First-principles data

| Formula | Symmetry | Theory | Field gradient Vzz (Mg) [×10²¹ V/m²] | Field gradient's asymmetry (Mg) | Quadrupole coupling size (Mg) [MHz] | Highest NQR line (Mg) [MHz] | Field gradient Vzz (Al) [×10²¹ V/m²] | Field gradient's asymmetry (Al) |
|---|---|---|---|---|---|---|---|---|
| MgAl2Se4 | R-3m | r²SCAN+rVV10 | -0.128 | 0.00 | 0.617 | 0.185 | -2.34 | 0.00 |